Calculated properties

Q: What does r2SCAN+DMFT at 600 K with a fixed double counting give for VPd6Sb (space group Fm-3m, No. 225) (double counting: fixed, bands: r2scan, kelvin: 600)?
A: The magnetic ions' share of the states at the poorer edge of the gap by DMFT, taken as 0 if there is no gap or a wide band sets it is 0.00 %.